First-principles data

Crystal  Symmetry  Case  Theory  Result
NbAgIn2  P4/mmm, no. 123  -  r²SCAN  in-plane ρλ product 22.86 10⁻¹⁶ Ω m²; ρλ along the c-axis 20.94 10⁻¹⁶ Ω m²
Ag2HgF6  P-1, no. 2  -  HSE06  largest sphere-integrated Ag moment magnitude 0.59 Bohr magnetons; largest sphere-integrated F moment magnitude 0.10 Bohr magnetons
CaAuZn2Sn  I4mm, no. 107  -  r²SCAN  free-carrier plasma energy without interband screening 6.06 eV; minimum unscreened ħω_p over polarizations 5.64 eV; ħω of the lowest plasmon 11.60 eV; solar energy absorption of an opaque layer 39 %; visible transmittance T_vis at a film thickness of 10 nm 23 %; width of the hyperbolic frequency range 0.00 eV
LiGa2AsSe2  I-4m2, no. 119  -  r²SCAN+rVV10  density ρ 4.62 g/cc; decomposition energy (negative if stable) 18 meV/atom; energy of cohesion 3.52 eV per atom
SrCa3Ir  C2/m, no. 12  -  r²SCAN  elastic stiffness C44 15.2 GPa; elastic stiffness C55 15.4 GPa; elastic stiffness C66 16.3 GPa; elastic stiffness C15 4.9 GPa; elastic stiffness C25 -1.4 GPa; elastic stiffness C35 5.4 GPa
SrPdP  P63/mmc, no. 194  -  r²SCAN  percent change in lattice parameter a per 1% change in volume 0.24; relative change in cell parameter c (%) for a relative volume change of 1% 0.53
H6Si2O  P212121, no. 19  -  r²SCAN+rVV10  heat of formation -0.46 eV per atom
Ni7Al  I4/mmm  -  r²SCAN  largest local moment 0.77 Bohr magnetons; magnetization 0.51 T; unsigned degree of spin polarisation at EF 58 %; energy change from FM to the most stable non-FM ordering 31 meV per magnetic atom
Ni3P2  P4/mbm, no. 127  at p = 6 GPa  LDA  theoretical bandgap 0.00 eV
SrLa2Ir  R-3m  -  r²SCAN  magnetization 0.013 T; spin polarization at the Fermi level 26 %
RbTlSrCl6  P-31c, no. 163  -  r²SCAN+rVV10  energy above the hull (EAH) 55 meV/atom; energy of cohesion 3.33 eV per atom; density ρ 3.27 g/cc; ΔEf with SOC -1.875 eV per atom
Hf3NiRh2InAl2  Amm2, no. 38  -  r²SCAN  absorption cross section per particle volume (C_abs/V) for a small sphere immersed in water, 400 to 700 nm 12 μm²/μm³; absorption cross section per particle volume (C_abs/V) for a small sphere immersed in water, 700 to 1350 nm 4.2 μm²/μm³
FrNaPbF6  P312, no. 149  -  r²SCAN shifted to the HSE06 gap  static refractive index n(0) 1.44; high-frequency dielectric constant 2.09; refractive index n (λ = 589 nm) 1.46; long-wavelength birefringence 0.002; double refraction for 589 nm light 0.002; νd 48
Sr2RhIr3Sn4  P-4m2  -  r²SCAN  unscreened plasma frequency 3.46 eV; RMS Fermi velocity 4.67 ×10⁵ m/s; ρλ 20.8 ×10⁻¹⁶ Ω m²; smallest intraband plasma frequency 1.90 eV; Drude plasma energy (maximum over directions) 4.02 eV; resistivity–mean free path product along the best axis 15.5 ×10⁻¹⁶ Ω m²
Fr2Ni3Te4  Fmmm, no. 69  (1 1 0) facet, film thickness 5.7 Å  HISS  conduction band minimum below the vacuum level 2.98 eV
bixbyite In2O3  Ia-3, no. 206  O-site C, at the allowed chemical potentials that minimize its formation energy  r²SCAN with HSE06 band edges  formation energy at the VBM for charge state +4 -4.34 eV